GGA-PBEsol predicts that tetragonal BaZrCo2 [P4/mmm] has a unit cell volume (Z = 1) of 75.70 Å³ and a volume per atom of 18.92 Å³.
r²SCAN+D3 predicts that orthorhombic Ag2CrO4 (remark: D3 may have made this false) has a cell volume (Z = 4) of 376.0 Å³ and a volume per atom of 13.43 Å³.
r²SCAN gives tetragonal K2Li4O3 [P4/nmm] a conventional cell volume (18 atoms) of 205.7 Å³.
r²SCAN gives cubic TiCoRuAl [F-43m] a volume of the unit cell (16 atoms) of 207.2 Å³.